Simulation summary

According to HSE06, Ba2Co4O7Cl (P-1) has a calculated gap of one spin of 3.51 eV. At the HSE06 level, TlCu2MnS4 (I-42m, tetragonal) shows a calculated gap of one spin of 1.55 eV. According to HSE06, CmTc2O8 (P-3m1) has a calculated gap of one spin of 4.37 eV. According to HSE06, LiCr5Te8 (F-43m, cubic) has a calculated gap of one spin of 2.25 eV. At the HSE06 level, KFeCrS3 (P21/m, monoclinic) shows a calculated gap of one spin of 2.89 eV. At the HSE06 level, TlBa7(BO3)6 (R-3) shows a calculated gap of one spin of 4.13 eV. According to HSE06, BaCu2RhF8 (C2/m) has a calculated gap of one spin of 4.26 eV. According to HSE06, CoPdO4 (Imm2) has a calculated gap of one spin of 1.27 eV.